With hybrid DFT (HSE06), we obtain for Na2SiSe3 (space group Cmc21) a longest Na bond length in the first coordination shell of 3.170 Å.